Calculated properties

orthorhombic AlMgSc (space group Imma) by SevenNet-0 (machine-learned potential) -> lowest optical phonon frequency at Γ (imaginary shown as negative) 120.7 cm⁻¹
zircon (ZrSiO$_{4}$), F$_{O}$–V$_{Si}$ center by PBE0 (remark: F_O–v_Si can rearrange into a lower defect) -> trap level E$_{t}$ − E$_{v}$ (0/3−) 3.04 eV
columbite-type V$_{2}$ZnO$_{6}$, electron transport by r2SCAN with spin–orbit coupling -> Seebeck coefficient α for a doping density of 1e+18/cm³ at 600 K -803 μV/K, Seebeck coefficient α for a doping density of 1e+19/cm³ at 600 K -605 μV/K, Seebeck coefficient α for a doping density of 1e+20/cm³ at 600 K -407 μV/K, Seebeck coefficient α for a doping density of 1e+21/cm³ at 600 K -217 μV/K
rhombohedral SnNp$_{3}$K$_{2}$S$_{8}$ (space group R3m) by r2SCAN+rVV10 -> energy above the convex hull 134 meV/atom, E$_{coh}$ per atom 4.71 eV/atom, density ρ 4.51 g/cm3, formation energy with SOC -1.520 eV/atom
tetragonal RuZnSbO$_{6}$ (space group P4$_{2}$nm), calculated at 300 K by r2SCAN -> a-axis phonon thermal conductivity κ$_{ph}$ 13 W/(m·K), lattice contribution to the b-axis thermal conductivity 13 W/(m·K), LTC along the c-axis 14 W/(m·K)
rhombohedral SnZnF$_{6}$ (space group R$\bar{3}$), V$_{Zn}$ by r2SCAN with HSE06 band edges -> ZPL (e⁻ capture at q = -1) 3.38 eV, relaxation energy for electron capture in charge state -1 2.02 eV, mean energy of the phonons coupled to electron capture by a center of charge -1 42 meV, lower bound on the Huang–Rhys factor S for electron capture in charge state -1 47.7, classical ΔE$_{b}$ for nonradiative electron capture at charge -1 0.23 eV, peak emission energy E$_{em}$ for electron capture at charge -1 (if radiative) 1.36 eV
cubic AgAu$_{4}$La (space group F$\bar{4}$3m) by SCAN (remark: doubtful: it includes the strain energy of another functional's geometry) -> heat of formation -0.6 eV/atom
ZrGa3 (space group Pm-3m) by r2SCAN -> intraband plasma frequency 7.67 eV, Fermi velocity v$_{F}$ (rms) 10.0 ×10⁵ m/s, ρ$_{0}$ × λ 8.95 ×10⁻¹⁶ Ω m²
(NH4)2Cd3(SO4)3(OH)2·2H2O (space group Cmc21) by r2SCAN+rVV10 -> calculated E$_{g}$ (direct) 4.16 eV
orthorhombic AgLuEuTe$_{3}$ (space group Cmcm) by r2SCAN+rVV10 -> calculated energy gap 0.3 eV
orthorhombic MgSb$_{2}$S$_{4}$ (space group Pnma) by r2SCAN -> B$_{0}$ 30 GPa
monoclinic Mn$_{3}$Ca$_{2}$O$_{8}$ (space group C2/m), (31$\bar{1}$) face, top layer 2 O, then Mn, from the bulk band edges by HSE06 -> surface EA 4.0 eV
orthorhombic Zn$_{5}$Ag$_{4}$La$_{2}$ (space group Fmmm) by r2SCAN -> small-sphere absorption in water over the 400–700 nm range 22 μm²/μm³, small-sphere absorption in water over the 700–1350 nm range 5.2 μm²/μm³
triclinic W$_{2}$Ag$_{2}$O$_{7}$ (space group P$\bar{1}$), V$_{Ag}$, 2i site at (0.22, 0.83, 0.54), in equilibrium with the host's decomposition products by r2SCAN with HSE06 band edges (remark: further charges may be stable) -> E$_{form}$ at the VBM (q = 0) 1.51 eV, E$_{form}$ at the VBM (q = -1) 2.06 eV
monoclinic In$_{3}$Na$_{2}$Ge (space group Cm) by r2SCAN -> real relative permittivity (n² − k²) at 633 nm 10, ε$_{2}$ at 633 nm 23
orthorhombic CuSc$_{3}$ (space group Pnma), (010) face, 4.3 Å thick film by PBEsol -> surface energy γ 1.6 J/m2